Within HSEsol, spinel Sn3N4 in Fd-3m is found to have a heat of formation of 0.11 eV per atom.
AgYSSe in P21, no. 4 was studied in r2SCAN+D3(BJ)-ATM, where its heat of formation equals -1.54 eV per atom.